* FeCoGa [I4mm]: PBEsol+DMFT maximum long-time d-shell magnetic moment in the paramagnetic phase 1.737 μ_B, maximum instantaneous local moment of a d shell 2.280 μ_B